Computed values

Sn4GeTe5 (#166); PBEsol; unit cell volume (hexagonal axes): 898.6 Å³; number of formula units Z: 3
AlWN2 (#164); PET-OMat-S (machine-learned potential); unit cell volume (4 atoms): 37.51 Å³
TaMo2Si2C5 (#156); vdW-DF3-opt2; unit cell volume: 120.7 Å³; number of formula units Z: 1
monoclinic copper germanium sulfide (#9); SevenNet-0 (machine-learned potential); unit cell volume (Z = 4): 450.6 Å³; volume per atom: 18.77 Å³
Ti5O7 (C2/m); r²SCAN; unit cell volume (24 atoms): 243.4 Å³
Sr2ScLaIr (P4/mmm); HSE06; unit cell volume (Z = 1): 190.4 Å³
Co3Al2Si (P-3m1); r²SCAN; unit cell volume: 65.88 Å³; number of formula units Z: 1; volume per atom: 10.98 Å³
lithium thioindate (#31); r2SCAN+D3(BJ)-ATM; unit cell volume (Z = 2): 180.6 Å³
Sr2ScBiO6 (R-3); LC-ωPBE; unit cell volume (hexagonal axes, Z = 3): 406.9 Å³; volume per atom: 13.56 Å³
B2 nickel monoaluminide (#221); PBE; unit cell volume: 24.22 Å³; number of formula units Z: 1; volume per atom: 12.11 Å³
Sc2Pt2Ga (#71); r²SCAN; unit cell volume (Z = 2): 181.4 Å³; volume per atom: 18.14 Å³
Bi2O3 (P-421c); PBE; unit cell volume (Z = 4): 386.5 Å³
Co5Ni4Cu3 (#8); PBEsol; unit cell volume (24 atoms): 254.9 Å³; volume per atom: 10.62 Å³
L12 PdCu3; vdW-DF2; unit cell volume (4 atoms): 57.04 Å³
Zr2Mo3Si4 (#14); r²SCAN; unit cell volume (18 atoms): 281.2 Å³; volume per atom: 15.62 Å³
phosphonium bromide (#129); r2SCAN+rVV10; unit cell volume: 152.6 Å³; number of atoms in the cell: 12